HSE06, on the structure from r2SCAN+rVV10, of the electrons alone, at long wavelengths predicts that TlGaAlI₃ (P2₁/m) has a birefringence in HSE06 of 0.177 and a refractive index in HSE06 of 2.830.